Formula	Space group	Functional	Distance to the next valence band [eV]
ScAsO3	C2/c	r2SCAN meta-GGA	0.00
C₁₃H₈ClNO₄	Cc	r2SCAN+rVV10	0.00
PdFr₂P₂	Cmcm	r2SCAN+rVV10	0.00
In₂BeBr₄	P2₁/m	r2SCAN+rVV10	0.02
C34H44	P-1	r2SCAN+rVV10	0.94
Cu13TiSb3S16	P-43n	r2SCAN meta-GGA	0.00
ZnRb₂SiTe₄	I-42m	r2SCAN+rVV10	0.00
Sr3In2Cl8	C2/m	r2SCAN+rVV10	0.16
BaLi₂P₂O₇	C2/c	r2SCAN meta-GGA	0.00
NaIn2AlCl6	P-3m1	r2SCAN+rVV10	0.00
ScSr₂HO₃	P4/nmm	r2SCAN meta-GGA	0.29
In₁₀PtS₁₀	Pbam	r2SCAN+rVV10	0.00